DFT results

PbMgO₂ (P4/nmm, No. 129) was studied in r2SCAN+rVV10, where its unit cell volume equals 141.5 Å³, its number of atoms in the cell equals 8 and its volume per atom equals 17.69 Å³.

tungsten (I4/mmm, No. 139) was studied in r2SCAN, where its unit cell volume (2 atoms) equals 32.52 Å³.

Within MS2, CdNa₂S₂ (P3m1, No. 156) is found to have a unit cell volume (5 atoms) of 110.5 Å³ and a volume per atom of 22.10 Å³.

Mg₄TeS₂Se (Pmm2, No. 25) was studied in optB88-vdW, where its unit cell volume equals 214.0 Å³, its number of formula units Z equals 1 and its volume per atom equals 26.75 Å³.